Compound; Space group; System; Functional; CBM spin splitting ΔE_CBM (G₀W₀/HSE06) [eV]; Valence band edge spin splitting (HSE06+G0W0) [eV]
Li3Mn2SnAs; P4mm, No. 99; start: HSE06; G0W0@HSE06; 0.00; 0.00